Computed values

Crystal	Symmetry	System	Theory	Remark	Result	measured
Nb11Mo	Cmmm	-	r²SCAN	-	elastic constant C11 209 GPa; elastic constant C12 188 GPa; elastic constant C13 145 GPa; elastic constant C22 211 GPa; elastic constant C23 142 GPa; elastic constant C33 258 GPa	-
Sb₃TeS	P2/m	1 + 1 superlattice	r²SCAN	-	mass density 5.855 g/cm³; avg. NN distance rNN 2.848 angstrom; lattice parameter a 7.163 angstrom; b 4.103 angstrom; cell parameter along the c axis 10.55 angstrom; cell angle beta (conventional cell) 106.2 deg	-
Ta₃Nb₂W₃	Immm	-	r²SCAN	-	heat of formation -0.04 eV atom⁻¹	-
K2MnU3O11	R-3c	-	r2SCAN+U	-	modulus of rigidity 45.1 GPa; Young's modulus 118 GPa; Poisson's coefficient ν 0.31; mass density 6.82 g/cm³; K 97.0 GPa; universal anisotropy factor AU 0.35	-
NbMo₁₁Al₄	Amm2	neutral Nb on the Mo site (site 1 of 6), 32-atom cell	r²SCAN	-	density of states N(E) averaged over approximately EF ± 0.4 eV 0.387 states/eV per atom	-
zinc-blende ZnS	F-43m	Al on Zn's site next to a vacancy of Zn	r²SCAN	-	metastable E(0/−1) - E_VBM 0.30 eV	-
Cs₂SrPu₃O₁₂	R3̄m	-	r2SCAN shifted to the HSE06 gap	-	static index of refraction (electronic only) 2.10; electronic part of the relative permittivity (εel) 4.42; real part of the complex refractive index at 589 nm 2.24; long-wavelength refractive-index anisotropy 0.115; birefringence at 589 nm 0.256; photon energy at which the direct absorption coefficient reaches 1 μm⁻¹ 2.73 eV	-
Ba₂PtTe	Fm3̄m	-	r2SCAN+rVV10	-	incompressibility 43 GPa	-
Ta₂MoGa	P4/mmm	-	r2SCAN+SOC	-	V/N 16.5 Å^3/atom	-
C₈H₂₄Cu₅N₃₄	P1̄	-	HSE06	-	computed energy gap 2.56 eV	-
Cs₃LaPm₂Te₆	C2/m	-	r2SCAN+rVV10	4f levels left out	computed energy gap 1.64 eV	-
Ca₂PtSnO₆	P2₁/c	O vacancy defect, site 4e at 0.14 0.2 0.45	r2SCAN with HSE06 band edges	-	unpaired electron count at charge +2 0.00; unpaired electron count at charge +1 1; unpaired electron count at charge 0 0.00; unpaired electron count at charge -1 1	-
Hf₂Pd₂InBi	I4̄2d	-	r2SCAN + SOC	The undoped crystal's own electrons and holes change the coefficient by 10 μV/K or more up to 10¹⁹ per cm³ at 600 K and up to 10²⁰ at 900 K, and the second set's often at heavier doping and lower temperature too. Those values, of which some even have their sign reversed, hang on the gap, and on giving electrons and holes the same relaxation time. HSE06 gives these bands a gap of 0.46 eV	undoped conductivity σ along lattice vector a divided by scattering time τ at 300 K 0.0026 ×10¹⁸ per Ω m s; undoped conductivity σ along lattice vector a divided by scattering time τ at 600 K 0.30 ×10¹⁸ per Ω m s; undoped conductivity σ along lattice vector a divided by scattering time τ at 900 K 1.8 ×10¹⁸ per Ω m s; c-axis electrical conductivity per relaxation time σ/τ of the undoped material at 300 K 0.0021 ×10¹⁸ per Ω m s; c-axis electrical conductivity per relaxation time σ/τ of the undoped material at 600 K 0.28 ×10¹⁸ per Ω m s; c-axis electrical conductivity per relaxation time σ/τ of the undoped material at 900 K 1.7 ×10¹⁸ per Ω m s	-
In4SiGe3P4	Cm	-	r²SCAN	-	mass density 4.668 g/cm³; avg. NN distance rNN 2.465 angstrom; lattice parameter a 20.47 angstrom; b 4.093 angstrom; cell parameter along the c axis 7.088 angstrom; cell angle beta (conventional cell) 96.63 deg	-
CaBi₂Te₄	R3̄m	p-type transport	r2SCAN + SOC	The undoped crystal's own electrons and holes change the coefficient by 10 μV/K or more up to 10¹⁸ per cm³ at 300 K, up to 10¹⁹ at 600 K and up to 10²⁰ at 900 K, and the second set's often at heavier doping and lower temperature too. Those values, of which some even have their sign reversed, hang on the gap, and on giving electrons and holes the same relaxation time. r2SCAN usually makes a gap too narrow. HSE06 gives these bands a gap of 0.16 eV	thermopower S with 1e+18 carriers/cm³ at 900 K -47 μV/K; thermopower S with 1e+20 carriers/cm³ at 900 K 144 μV/K; thermopower S with 1e+21 carriers/cm³ at 900 K 75 μV/K	-
Nb3Se5Cl7	P21/m	on the r2SCAN+rVV10 structure	CAM-B3LYP	-	computed energy gap 4.95 eV	band gap 1.49 eV (monoclinic, 300 K)
Si₂(CN₂)N₂	Aea2	substitutional B on the Si site	HSE06	further charges may be stable	E(+1/0) - E_VBM 0.06 eV; E_CBM - E(+1/0) 5.73 eV; E(0/−1) - E_VBM 1.07 eV; E_CBM - E(0/−1) 4.72 eV	-
As₂S₅	Fdd2	-	r²SCAN	-	magnetic moment per atom 0.00 μ_B/atom	-
VPd4Pt	P2/m	-	r²SCAN	-	computed E_gap with SO coupling 0.00 eV	-
TiNiCo₄	F4̄3m	-	optB88-vdW	-	magnetic moment per atom 0.87 μ_B/atom	-
ε-Ti₂N	-	-2% biaxial strain in the (110) plane	LDA	-	density of states N(E) averaged over approximately EF ± 0.2 eV 0.466 states/eV per atom; E_strain 17.12 meV per atom; average in-plane normal stress (+ tensile, − compressive) -11.84 GPa	-
ordered Ga₀.₂Al₀.₈N	Cm	neutral Ga vacancy defect, 50-atom cell	HSE06	-	mean radial shift ⟨Δr⟩ of the defect's first neighbours (negative if inward) 0.164 angstrom; largest displacement magnitude among host-lattice atoms 0.172 angstrom	-
MgCrSF5	P1	-	r2SCAN+U shifted to the HSE06 gap	-	static index of refraction (electronic only) 1.50; electronic part of the relative permittivity (εel) 2.26; real part of the complex refractive index at 589 nm 1.54; long-wavelength refractive-index anisotropy 0.189; birefringence at 589 nm 0.225; photon energy at which the direct absorption coefficient reaches 1 μm⁻¹ 2.67 eV	-
SbAsTe₃	C2/m	temperature: 600, bands: hse06, carriers: electrons, doping: 19	AMSET without the carriers' screening of phonons (r2SCAN's bands fitted to HSE06's, with spin-orbit coupling)	-	Fröhlich scattering fraction for electrons in the impurity-free crystal at 600 K 84 %; electron POP scattering rate at 600 K (undoped crystal) 56.4 per ps; electrical conductivity at an electron concentration of 10¹⁹ cm⁻³ and 600 K (AMSET) 156 S/cm; AMSET thermopower at n = 10¹⁹ cm⁻³ and T = 600 K -328 μV/K	-
SrCuZn2	Cmcm	-	r²SCAN	-	electrical resistivity at 300 K 18.2 μΩ cm	-
RbSr₄(BO₃)₃	Ama2	p-type transport	r2SCAN + SOC	The holes are so heavy that they may hop rather than move in bands, which the calculation assumes	peak τ-scaled power factor σS²/τ at 300 K 4.2 ×10¹⁰ W/(m K² s); peak τ-scaled power factor σS²/τ at 600 K 3.5 ×10¹⁰ W/(m K² s); peak τ-scaled power factor σS²/τ at 900 K 3.0 ×10¹⁰ W/(m K² s)	-
Zn2SCl2	P-3m1	-	rVV10	-	conduction-band effective mass 0.34 m0	-
BaCa2S3	P-3m1	holes	r2SCAN + SOC	-	peak τ-scaled power factor σS²/τ at 900 K 41 ×10¹⁰ W/(m K² s)	-
ScInGaN₃	P3̄m1	-	HSE06	-	computed widest gap in the density of states around EF 2.745 eV; computed E_LUMO − E_HOMO 2.745 eV	-
CuBC₄N₄	P4̄3m	conduction electrons	r2SCAN + SOC	-	peak τ-scaled power factor σS²/τ at 300 K 24 ×10¹⁰ W/(m K² s); peak τ-scaled power factor σS²/τ at 600 K 39 ×10¹⁰ W/(m K² s); peak τ-scaled power factor σS²/τ at 900 K 44 ×10¹⁰ W/(m K² s)	-
C₁₅H₁₂ClN₃O	P1̄	-	HSE06	-	computed energy gap 3.85 eV	-
B₈O	Cm	-	r²SCAN	-	Frohlich constant for electrons 0.160; polaronic binding energy of a conduction electron 18 meV; electron polaron mass 1.0 m0; hole Fröhlich coupling constant 0.124; hole polaron stabilization energy 14 meV; effective mass of the hole polaron 0.58 m0	-